When YZrCo6B4 (P6/mmm) (double counting: fixed, bands: r2scan, kelvin: 600) is calculated with r2SCAN+DMFT at 600 K with a fixed double counting, the smaller of the magnetic-ion shares of the valence and conduction band edge states in DMFT, taken as 0 when no gap exists or a wide band sets it is 0.00 % and the electronic heat capacity coefficient by DMFT is 13 mJ/(mol K²).